First-principles data

We ran optB88-vdW on rhombohedral NaGeAs [#160] and found that its unit cell volume (hexagonal axes) is 213.3 Å³, its number of formula units Z is 3 and its volume per atom is 23.70 Å³. When tetragonal Al₃₂Sb₁₆P₁₅N [#82] is calculated with HSEsol, the unit cell volume is 3017 Å³, the number of atoms in the cell is 128 and the volume per atom is 23.57 Å³. When M'-type yttrium tantalate is calculated with r²SCAN, the unit cell volume (Z = 2) is 147.5 Å³. When tetragonal ordered Ba₀.₅Sr₀.₅WO₄ [#82] is calculated with optPBE-vdW, the unit cell volume is 390.3 Å³ and the number of atoms in the cell is 24. We ran HSE06 on orthorhombic La₂ScSn₂ [#71] and found that its cell volume (Z = 2) is 305.6 Å³. When MnFe4F15 [C2/c] is calculated with r2SCAN+U, the unit-cell volume (80 atoms) is 1011 Å³. When MgCdHfTe4 [I-4] is calculated with r2SCAN+rVV10, the unit cell volume (14 atoms) is 493.6 Å³. We ran r²SCAN on siliceous ferrierite (SiO2) [Immm] and found that its volume of the conventional unit cell (Z = 36) is 2028 Å³. When tetragonal lanthanum niobate [#141] is calculated with HISS, the volume of the conventional unit cell is 392.0 Å³, the number of atoms in the cell is 24 and the volume per atom is 16.33 Å³. We ran rev-vdW-DF2 on tetragonal ordered Cd₀.₅Zn₀.₅S [#115] and found that its cell volume V (4 atoms) is 91.20 Å³ and its volume per atom is 22.80 Å³. We ran r2SCAN+rVV10 on Bi6CuZr6S19Cl5 [Pmn21] and found that its unit cell volume (Z = 2) is 1788 Å³. We ran PBEsol on monoclinic Li₄AgAlSn₂ [#12] and found that its volume of the unit cell (16 atoms) is 303.2 Å³. When tetragonal NaHgSbS₄ [#82] is calculated with LDA, the cell volume (Z = 2) is 371.7 Å³ and the volume per atom is 26.55 Å³. When rhombohedral bismuth selenide is calculated with GFN1-xTB (tight binding), the cell volume (hexagonal axes) is 385.4 Å³ and the number of atoms in the cell is 15. When cubic Ca₆HfSe₂S₆ [#225] is calculated with HSE06, the volume of the unit cell (Z = 4) is 1506 Å³. We ran r²SCAN on orthorhombic TaNiPd₂ [#59] and found that its conventional cell volume (8 atoms) is 113.8 Å³ and its volume per atom is 14.22 Å³. We ran PBEsol on Ga3AlAs3Sb [Cm] and found that its unit cell volume (16 atoms) is 386.6 Å³. When cubic Ba₂ZnTeO₆ [#225] is calculated with r²SCAN, the cell volume V (Z = 4) is 540.0 Å³. When BaAuBiSe3 [P21/m] is calculated with PET-OMat-S (machine-learned potential), the unit cell volume is 365.6 Å³, the number of atoms in the cell is 12 and the volume per atom is 30.47 Å³. When tetragonal CaIr₂ZnSi [#129] is calculated with r²SCAN, the volume of the conventional unit cell is 170.7 Å³, the number of atoms in the cell is 10 and the volume per atom is 17.07 Å³. We ran r²SCAN on monoclinic Na₂ZnSnO₄ [#10] and found that its volume of the conventional unit cell is 91.28 Å³ and its number of atoms in the cell is 8. We ran PET-MAD-S 1.6+D3(BJ) (machine-learned potential) on ZnTe [R-3m] and found that its cell volume V (hexagonal axes) is 328.6 Å³, its number of formula units Z is 6 and its volume per atom is 27.38 Å³. When tetragonal CrSn₂O₆ [#136] is calculated with PBEsol, the volume of the conventional unit cell (18 atoms) is 202.4 Å³. When hexagonal TmZnAl [#194] is calculated with MACE-MPA-0 (machine-learned potential), the volume of the unit cell (Z = 2) is 119.1 Å³ and the volume per atom is 19.85 Å³.